Calculated properties

Formula; Symmetry; Theory; Remark; Result
Sr2CaP2; Cmc21; r2SCAN+rVV10 and r2SCAN; -; "strongest IR peak position 153 1/cm; intensity of the strongest infrared line 445 km/mol; total infrared intensity 2352 km/mol; max. polar LO freq. 346 1/cm"
TaNbWMo; F-43m; SCAN; -; computed band-gap energy 0.0 eV
Fm-3m TiN(100) on Fm-3m Na2S(110), fit 2; -; r2SCAN+rVV10 with HSE06 band edges; this method failed a lab check: a barrier's change between two metals on one substrate; "electron injection barrier 0.567 eV; hole injection barrier 3.02 eV"
LaAsP4; P2_1/m; HSE06 with spin–orbit coupling; -; "intrinsic conductivity normalised by the relaxation time τ at room temperature 7.8e-06 ×10¹⁸ per Ω m s; intrinsic conductivity normalised by the relaxation time τ at 600 K 0.012 ×10¹⁸ per Ω m s; intrinsic conductivity normalised by the relaxation time τ at 900 K 0.17 ×10¹⁸ per Ω m s"